Computed values

intermetallic Ru₃Co₂ (I4/mmm), [001] axis strained uniaxially by +1.2% by PBEsol+DMFT -> electronic heat capacity coefficient 28.790 mJ/(mol K²)
intermetallic Mn₅Pt (Cmmm), +2.25% shear deformation between [001] and [100] by PBEsol+DMFT -> electronic heat capacity coefficient 68.70 mJ/(mol K²)
CoPd3 (R-3m), at 10 GPa by PBEsol+DMFT -> electronic heat capacity coefficient 87.16 mJ/(mol K²)
intermetallic Y₆Co₂Au (Immm) by r²SCAN -> energy above the convex hull 40 meV/atom, cohesion energy 4.43 eV atom⁻¹, Fermi-level density of states 0.72 per eV per atom, bare Sommerfeld coefficient 15.30 mJ/(mol K²), crystallographic density Dx 6.35 g/cm^3, formation energy per atom including spin-orbit coupling -0.258 eV atom⁻¹
calcium silver germanide Ca₂AgGe₂ (C2/m) by r²SCAN -> energy above the convex hull 9 meV/atom, cohesion energy 3.57 eV atom⁻¹, Fermi-level density of states 0.32 per eV per atom, bare Sommerfeld coefficient 3.80 mJ/(mol K²), crystallographic density Dx 4.83 g/cm^3
V3Hg (Pm-3n) by PBEsol+DMFT -> electronic heat capacity coefficient 37.052 mJ/(mol K²)
intermetallic Hf₂Ti₅ (R-3m), double counting: fixed, bands: pbesol, kelvin: 600 by PBEsol+DMFT at 600 K with a fixed double counting -> magnetic-ion share of the DMFT DOS at the gap edge where that share is smaller (0 if gapless or if a wide band sets the gap) 0.00 %, electronic heat capacity coefficient by DMFT 26.6 mJ/(mol K²)
CdGeBi₂ (I-42d) by r²SCAN+rVV10 -> energy above the convex hull 167 meV/atom, cohesion energy 2.45 eV atom⁻¹, Fermi-level density of states 0.07 per eV per atom, bare Sommerfeld coefficient 0.60 mJ/(mol K²), crystallographic density Dx 7.32 g/cm^3, formation energy per atom including spin-orbit coupling 0.173 eV atom⁻¹
Ta₀.₄₅Te₀.₅₅O₂.₂₃ glass by r²SCAN+rVV10 (remark: a learned potential made the glass) -> vibrational entropy at 300 K 2.67 k_B per atom, zero-point vibrational energy 66.8 meV/atom
intermetallic VRh (Cmmm) by r²SCAN -> lowest ω_opt(Γ) (< 0 if imaginary) 142.3 cm^-1, mean linear expansion coefficient α at 300 K 7.753 ×10⁻⁶ K⁻¹, heat-capacity-weighted average of the mode Grüneisen parameters at 300 K 1.998, isobaric heat capacity at 300 K 47.70 J/(mol K), entropy S at T = 298.15 K 58.34 J/(mol K)
Pd20Te7 (R-3) by r²SCAN, harmonic, at constant volume -> r2SCAN harmonic phonon heat capacity at 298 K 656 J/(mol K)
LaMoGeN (P4/nmm) by PBEsol+DMFT -> electronic heat capacity coefficient 4.660 mJ/(mol K²)
zirconium titanium nitride Zr₂Ti₂N₃ (C2/m) by r²SCAN -> energy above the convex hull 0.0 meV/atom, cohesion energy 6.78 eV atom⁻¹, Fermi-level density of states 0.47 per eV per atom, bare Sommerfeld coefficient 7.70 mJ/(mol K²), crystallographic density Dx 6.17 g/cm^3
AlNiO3 (R3c), on the lattice of TiNiO3 by PBEsol+DMFT -> electronic heat capacity coefficient 18.325 mJ/(mol K²)
intermetallic V₅Cr (Cmmm) by PBEsol+DMFT -> electronic heat capacity coefficient 28.296 mJ/(mol K²)
intermetallic Zr₅Mn₄Pd (P4/mmm) by r²SCAN -> energy above the convex hull 106 meV/atom, cohesion energy 4.69 eV atom⁻¹, Fermi-level density of states 0.70 per eV per atom, bare Sommerfeld coefficient 16.4 mJ/(mol K²), crystallographic density Dx 6.88 g/cm^3
YScMgIn (F-43m) by r²SCAN -> energy above the convex hull 33 meV/atom, cohesion energy 3.44 eV atom⁻¹, Fermi-level density of states 0.67 per eV per atom, bare Sommerfeld coefficient 6.28 mJ/(mol K²), crystallographic density Dx 4.63 g/cm^3
Ag8In8SbTe7S7I (P1) by r²SCAN, harmonic -> upper-to-lower edge frequency ratio of the lowest phonon band gap (r2SCAN, 1 if no gap) 1.07, r2SCAN ZPE 23.2 meV/atom, vibrational entropy S_vib at 298 K (r2SCAN) 1437 J/(mol K)
Ag₂AlBO₄ (I-4) by r²SCAN -> lattice vibrational entropy at 50 K 21.6 J/(mol K), lattice vibrational entropy at 100 K 57.6 J/(mol K), lattice vibrational entropy at 200 K 118.4 J/(mol K), lattice vibrational entropy at 298 K 168.0 J/(mol K), lattice vibrational entropy at 600 K 280.0 J/(mol K), lattice vibrational entropy at 1000 K 374.4 J/(mol K)
CsLiLaRuO6 (F-43m) by PBEsol+DMFT -> electronic heat capacity coefficient 23.28 mJ/(mol K²)
C49 TiSi2 (Cmcm), -1% biaxial strain in the (100) plane by PBEsol+DMFT -> electronic heat capacity coefficient 1.866 mJ/(mol K²) [experimental value: unstrained TiSi2 (face-centred orthorhombic, Fddd): Sommerfeld coefficient 3.36 mJ/(mol K²) (single crystal, low-temperature heat capacity)]
Co2Zn3Si (Fd-3m) by r²SCAN -> energy above the convex hull 8 meV/atom, cohesion energy 3.29 eV atom⁻¹, Fermi-level density of states 0.26 per eV per atom, bare Sommerfeld coefficient 3.72 mJ/(mol K²), crystallographic density Dx 7.73 g/cm^3
intermetallic MoAl(1 0 0) slab (P4/nmm), film thickness 4.8 Å by PBEsol+DMFT -> electronic heat capacity coefficient 4.478 mJ/(mol K²)
strontium silver antimonide SrAg₃Sb₂ (C2/m) by r²SCAN+rVV10 -> energy above the convex hull 36 meV/atom, cohesion energy 3.24 eV atom⁻¹, Fermi-level density of states 0.25 per eV per atom, bare Sommerfeld coefficient 3.54 mJ/(mol K²), crystallographic density Dx 7.44 g/cm^3, formation energy per atom including spin-orbit coupling -0.399 eV atom⁻¹